## Rb$_2$TiSi$_6$O$_{15}$ in No. 9
DFT-r2SCAN results
remark: signs depend on the cell's orientation
piezoelectric stress coefficient (e31): 0.01 C/m²
piezoelectric stress coefficient (e32): 0.08 C/m²
piezoelectric stress coefficient (e33): 0.15 C/m²
piezoelectric stress coefficient (e35): 0.02 C/m²

## SnBSe$_3$ in No. 1
r2SCAN+rVV10 and r2SCAN results
remark: signs depend on the cell's orientation
piezoelectric stress coefficient (e21): 0.17 C/m²
piezoelectric stress coefficient (e22): 0.47 C/m²
piezoelectric stress coefficient (e23): 0.22 C/m²
piezoelectric stress coefficient (e24): -0.03 C/m²
piezoelectric stress coefficient (e25): 0.04 C/m²
piezoelectric stress coefficient (e26): -0.06 C/m²

## LaY$_3$V$_4$O$_{16}$ in No. 21
DFT-r2SCAN results
remark: signs depend on the cell's orientation
piezoelectric stress coefficient (e14): 0.03 C/m²
piezoelectric stress coefficient (e25): -0.02 C/m²
piezoelectric stress coefficient (e36): -0.02 C/m²

## ZnGaAlTeSe3 in P1
r2SCAN+rVV10 and r2SCAN results
remark: signs depend on the cell's orientation
piezoelectric stress coefficient (e21): -0.01 C/m²
piezoelectric stress coefficient (e22): -0.02 C/m²
piezoelectric stress coefficient (e23): 0.01 C/m²
piezoelectric stress coefficient (e24): 0.00 C/m²
piezoelectric stress coefficient (e25): 0.07 C/m²
piezoelectric stress coefficient (e26): -0.01 C/m²

## Cu$_2$HgSiSeS$_3$ in No. 8
DFT-r2SCAN results
remark: signs depend on the cell's orientation
piezoelectric stress coefficient (e11): -0.05 C/m²
piezoelectric stress coefficient (e12): -0.02 C/m²
piezoelectric stress coefficient (e13): -0.04 C/m²
piezoelectric stress coefficient (e15): 0.49 C/m²
piezoelectric stress coefficient (e24): -0.62 C/m²
piezoelectric stress coefficient (e26): 0.00 C/m²

## Ca$_2$VO$_3$(AsO$_4$) in No. 8
DFT-r2SCAN results
remark: signs depend on the cell's orientation
piezoelectric stress coefficient (e11): -0.17 C/m²
piezoelectric stress coefficient (e12): 0.03 C/m²
piezoelectric stress coefficient (e13): 0.01 C/m²
piezoelectric stress coefficient (e15): 0.08 C/m²
piezoelectric stress coefficient (e24): -0.09 C/m²
piezoelectric stress coefficient (e26): -0.07 C/m²

## WO$_2$(SeO$_3$) in No. 9
DFT-r2SCAN results
remark: signs depend on the cell's orientation
piezoelectric stress coefficient (e31): 0.30 C/m²
piezoelectric stress coefficient (e32): -0.62 C/m²
piezoelectric stress coefficient (e33): -4.16 C/m²
piezoelectric stress coefficient (e35): 2.52 C/m²

## BaCa$_3$Si$_{10}$O$_6$N$_{12}$ in No. 1
DFT-r2SCAN results
remark: signs depend on the cell's orientation
piezoelectric stress coefficient (e21): 0.08 C/m²
piezoelectric stress coefficient (e22): -0.18 C/m²
piezoelectric stress coefficient (e23): -0.01 C/m²
piezoelectric stress coefficient (e24): 0.76 C/m²
piezoelectric stress coefficient (e25): -0.47 C/m²
piezoelectric stress coefficient (e26): 0.23 C/m²

## CaB5O7F3 in Cmc21
DFT-r2SCAN results
remark: signs depend on the cell's orientation
piezoelectric stress coefficient (e15): 0.10 C/m²
piezoelectric stress coefficient (e24): -0.02 C/m²
piezoelectric stress coefficient (e31): -0.07 C/m²
piezoelectric stress coefficient (e32): 0.19 C/m²
piezoelectric stress coefficient (e33): 0.40 C/m²

## alpha-quartz GeO$_2$
DFT-r2SCAN results
remark: signs depend on the cell's orientation
piezoelectric stress coefficient (e11): 0.25 C/m²
piezoelectric stress coefficient (e14): -0.17 C/m²

## Ag2In2Se3S in C2
r2SCAN+rVV10 and r2SCAN results
remark: signs depend on the cell's orientation
piezoelectric stress coefficient (e14): 0.06 C/m²
piezoelectric stress coefficient (e16): -0.25 C/m²
piezoelectric stress coefficient (e21): -0.10 C/m²
piezoelectric stress coefficient (e22): 0.06 C/m²
piezoelectric stress coefficient (e23): 0.41 C/m²
piezoelectric stress coefficient (e25): 0.16 C/m²